Crystal	Symmetry	Theory	Result
C3N4	I-42m	DFT (PBE)	unit-cell volume 83.86 Å³; number of formula units Z 2
CsAs4O6Cl	P6/mmm	vdW-DF3-opt2	unit-cell volume 229.2 Å³; number of atoms in the cell 12